With BEEF-vdW, we obtain for Fe5In (space group Cmmm, #65) (remark: another spin order may be lower) a total magnetic moment per formula unit of 11.83 μB.
Calculations on Ta2O3(C2O4)2 (space group Cmmm, #65) with r²SCAN+D4 yield a total magnetic moment per formula unit of 0.00 μB.
With DFT (r2SCAN), we obtain for MgBeF4 (space group Cmcm) a total magnetic moment per formula unit of 0.00 μB.
With hybrid DFT (HSE06), we obtain for ThCr2Si2-type NpCo2Si2 (remark: not the ground state) a total magnetic moment per formula unit of 3.54 μB.
With hybrid DFT (HSE06), we obtain for NaBaScWO6 (space group F-43m, #216) a total magnetic moment per formula unit of 0.00 μB.
With optB88-vdW, we obtain for Hf2VRu3Si3 (space group Amm2) (remark: another spin order may be lower) a total magnetic moment per formula unit of 0.91 μB.
With DFT (r2SCAN), we obtain for Cs5Cd4As2Te2I3 (space group P4/mmm, #123) a total magnetic moment per formula unit of 0.00 μB.
With DFT (r2SCAN), we obtain for YbAl2Ge2 (space group P-3m1, #164) a total magnetic moment per formula unit of 0.00 μB.
With r²SCAN+rVV10, we obtain for La3TiAu2Bi3 (space group P6_3/mcm, #193) a total magnetic moment per formula unit of 0.00 μB.
Calculations on Sc9Hf4Al7C16 (space group R3m, #160) with DFT (r2SCAN) yield a total magnetic moment per formula unit of 0.00 μB.
With r²SCAN+rVV10, we obtain for Tl2MnTi2Se6 (space group C2/m, #12) a total magnetic moment per formula unit of 5.00 μB.
With r²SCAN+rVV10, we obtain for Sr3Bi2O (space group Cmcm, #63) a total magnetic moment per formula unit of 0.00 μB.
Calculations on BaSeO3 (space group P21/m) with DFT-PBE yield a total magnetic moment per formula unit of 0.00 μB.
Calculations on TlCuTiS3 (space group Pnma, #62) with DFT (r2SCAN) yield a total magnetic moment per formula unit of 0.00 μB.
Calculations on CuCo(SO4)2 (space group P2_1/c, #14) with r²SCAN+U yield a total magnetic moment per formula unit of 0.00 μB.
Calculations on Cu3ZnS8 (space group R-3, #148) with DFT (r2SCAN) yield a total magnetic moment per formula unit of 0.00 μB.
With r²SCANh, we obtain for tolbachite (CuCl2) (remark: in its own antiferromagnetic order) a total magnetic moment per formula unit of 0.00 μB.
Calculations on MgCu2-type CeAl2 with hybrid DFT (HSE06) yield a total magnetic moment per formula unit of 1.30 μB.
Calculations on TlCuMnN2 (space group P-4m2, #115) with DFT (r2SCAN) (remark: another spin order may be lower) yield a total magnetic moment per formula unit of 2.73 μB.
With DFT-PBE, we obtain for NbO2I (space group Pnma, #62) a total magnetic moment per formula unit of 0.00 μB.
With DFT-PBEsol, we obtain for Heusler TiCo2Al a total magnetic moment per formula unit of 0.98 μB.
With DFT (r2SCAN), we obtain for Ni3Tl2Se2 (space group R-3m) (remark: the magnetic order is undecided) a total magnetic moment per formula unit of 0.00 μB.
With LAK, we obtain for Fe3Co (space group Pm-3m, #221) (remark: another spin order may be lower) a total magnetic moment per formula unit of 10.25 μB.
Calculations on K2Ti6O12S (space group C2/m, #12) with r²SCAN+rVV10 yield a total magnetic moment per formula unit of 0.00 μB.
Calculations on Fe4NiPd2Au (space group P4/mmm, #123) with DFT (r2SCAN) yield a total magnetic moment per formula unit of 13.74 μB.
Calculations on Cr2ZrWO8 (space group P2, #3) with DFT (r2SCAN) yield a total magnetic moment per formula unit of 0.00 μB.
With revPBE+D3, we obtain for cubic Co3O4 (remark: D3 may have made this false; in its own antiferromagnetic order) a total magnetic moment per formula unit of 0.00 μB.
Calculations on RbAuP (space group Cmce, #64) with r²SCAN+rVV10 yield a total magnetic moment per formula unit of 0.00 μB.
Calculations on Sr3WO6 (space group Fm-3m, #225) with hybrid DFT (HSE06) yield a total magnetic moment per formula unit of 0.00 μB.
With hybrid DFT (HSE06), we obtain for Na2MoOF5 (space group I4mm, #107) (remark: another spin order may be lower) a total magnetic moment per formula unit of 1.00 μB.
With hybrid DFT (HSE06), we obtain for Co5MnO12 (space group C2/m, #12) (remark: other calculations of this phase find no net moment) a total magnetic moment per formula unit of 8.00 μB.
Calculations on Mn2CoNi (space group P4/mmm, #123) with DFT-PBE yield a total magnetic moment per formula unit of 8.85 μB.